DFT results

r²SCAN+U run on rhombohedral BaNi3V2O8(OH)2 in R-3m, #166 (remark: Some of its fitted couplings may be false, so none of these values can be relied on) finished: paramagnetic Curie–Weiss temperature = -4.4 K
r²SCAN+U+rVV10 run on monoclinic manganese tin bromide (MnSn5Br12) in C2/m, #12 finished: paramagnetic Curie–Weiss temperature = -1.5 K
r²SCAN+U run on monoclinic cobalt niobium oxide (Co3NbO8) in Cc, #9 finished: paramagnetic Curie–Weiss temperature = -12 K
r²SCAN+U run on triclinic sodium iron vanadium oxide (NaFe3V3O12) in P1, #1 finished: paramagnetic Curie–Weiss temperature = -5.9 K
r2SCAN run on pyrochlore Ca2Ir2O7 finished: paramagnetic Curie–Weiss temperature = 12 K
r2SCAN run on monoclinic tin vanadium oxide (SnV2O6) in C2/m, #12 finished: paramagnetic Curie–Weiss temperature = 574 K
r2SCAN run on cubic zirconium cobalt boride (ZrCo3B) in Pm-3m, #221 finished: paramagnetic Curie–Weiss temperature = -370 K
r²SCAN+U run on monoclinic CrTa2O5N in Cm, #8 finished: paramagnetic Curie–Weiss temperature = -17 K
r2SCAN run on tetragonal magnesium zinc manganese sulfide (MgZn2MnS4) in I-42m, #121 finished: paramagnetic Curie–Weiss temperature = -27 K
r2SCAN run on tetragonal W4Mn intermetallic in I4/m, #87 finished: paramagnetic Curie–Weiss temperature = 325 K
r2SCAN run on trigonal Sr3CrSb2O9 in P-3m1, #164 finished: paramagnetic Curie–Weiss temperature = 237 K
r2SCAN run on hexagonal Ti5ZnGa3 intermetallic in P63/mcm, #193 finished: paramagnetic Curie–Weiss temperature = 106 K
r²SCAN+U run on rhombohedral Al2VO(BO3)2 in R32, #155 finished: paramagnetic Curie–Weiss temperature = -19 K
r2SCAN run on monoclinic sodium iron uranium nitride (Na4FeU3N8) in C2/m, #12 finished: paramagnetic Curie–Weiss temperature = -47 K
r2SCAN run on tetragonal lithium iridium fluoride (Li2IrF6) in P42/mnm, #136 finished: paramagnetic Curie–Weiss temperature = 0.43 K
r²SCAN+U run on β-CrO(OH) in Pmn21, #31 finished: paramagnetic Curie–Weiss temperature = 8.1 K [experimental value: CrO(OH) (phase not stated): Curie-Weiss temperature -276 K (powder, 66 to 530 K, static magnetic susceptibility)]